{"formula": "Sn4GaPd3La2", "sg": "P-4m2", "xc": "DFT-r2SCAN", "electrons per atom (filled shells, La 5d)": 2.1, "band centre from the Fermi level (filled shells, La 5d) [eV]": -2.28, "electrons per atom (filled shells, La 4f)": 0.2, "band centre from the Fermi level (filled shells, La 4f) [eV]": -1.58, "electrons per atom (filled shells, Pd 4d)": 9.3, "band centre from the Fermi level (filled shells, Pd 4d) [eV]": -3.44}